r2SCAN+rVV10 run on BaBi2S4 in R-3m finished: conventional cell volume (hexagonal axes) = 583.8 Å³, number of atoms in the cell = 21